DFT results

compound  symmetry  system  method  surface electron affinity [eV]
orthorhombic MgTe2O5  Pbcn, #60  (001)-oriented surface, top layer Te, then O, from the bulk band edges  r²SCAN  1.98
trigonal Ba3ZrSn2O9  P-3m1, #164  (01-12)-oriented surface, top layer half a plane of O, then BaSnO, 2 O and BaZrO, from the bulk band edges  r²SCAN  2.45
Ba2V2Te2O11  P21/m  (100) surface, ending in O (out of VO) over O, V (out of VO) and O, from the bulk band edges  r²SCAN  4.67
Al2AsP  I-42d  (110) surface, ending in Al2AsP over Al2AsP, from the bulk band edges  HSE  3.83